{"compound": "tetragonal PbGeTe4", "space_group": "I422, No. 97", "system": "under biaxial strain of -0.5% in the (001) plane", "method": "r²SCAN+SOC", "average volume per atom [Å³ per atom]": 31.2}
{"compound": "hexagonal SnCdCa", "space_group": "P6_3mc, No. 186", "method": "HSE", "average volume per atom [Å³ per atom]": 26.7}
{"compound": "tetragonal TlCdCl", "space_group": "P4/nmm, No. 129", "method": "r²SCAN", "average volume per atom [Å³ per atom]": 29.7}
{"compound": "orthorhombic Bi4Pd3Rh2", "space_group": "Pmm2, No. 25", "method": "r²SCAN+rVV10", "average volume per atom [Å³ per atom]": 20.4}